At the HSE06 level, monoclinic Bi2InS4I [C2/m, monoclinic] shows a calculated band gap of 2.04 eV.

At the r²SCAN+rVV10 level, triclinic LiAl(IO3)4 [P-1, triclinic] shows a calculated band gap of 3.97 eV.

At the GW (G0W0 from PBEsol) level, cubic TiPt2Al [Fm-3m, cubic] shows a calculated band gap of 0.00 eV.

According to DD-r²SCANH, orthorhombic ScAlN2 [Pna2_1, orthorhombic] has a calculated band gap of 4.86 eV.

According to r²SCAN+rVV10, orthorhombic SiCl2 [Pnma, orthorhombic] has a calculated band gap of 2.08 eV.

According to r²SCAN+rVV10, rhombohedral SrCaIrAl [R3m, rhombohedral] has a calculated band gap of 0.00 eV.

According to HSE06, hexagonal Ta3SbSe3 [P6_3/m, hexagonal] has a calculated band gap of 0.00 eV.

According to r²SCAN, Ba4MgAg3 [Pmm2] has a calculated band gap of 0.00 eV.

According to HSE06, orthorhombic Ca2HfO4 [Pbca, orthorhombic] has a calculated band gap of 6.07 eV.

At the r²SCAN+D3(BJ) level, monoclinic C28H16N2 [C2/c, monoclinic] ([010]–[001] shear strain: +3.6%) shows a calculated band gap of 1.61 eV.

According to HSE06, trigonal MnCm6Si2S14 [P3, trigonal] has a calculated band gap of 2.57 eV.

At the HSE06+D3(BJ) level, rhombohedral CuSnS3 [R-3, rhombohedral] (-0.75% [0001] uniaxial strain) shows a calculated band gap of 0.00 eV.

At the HSE06 level, trigonal ZnTiN2 [P3m1, trigonal] shows a calculated band gap of 2.15 eV.

At the WC level, cristobalite-type PNO [I2_12_12_1, orthorhombic] (under biaxial strain of -1% in the (010) plane) shows a calculated band gap of 5.12 eV.

According to vdW-DF-C09, monoclinic ZrTiTe4 [P2/m, monoclinic] has a calculated band gap of 0.00 eV.

At the HSE06 level, tetragonal ThFe2C2 [I4/mmm, tetragonal] shows a calculated band gap of 0.00 eV.